Within r²SCAN, ZnP₃ (Pmmn, #59) is found to have an ε′(633 nm) of 7.4 and an Im(ε) at 633 nm of 1.7.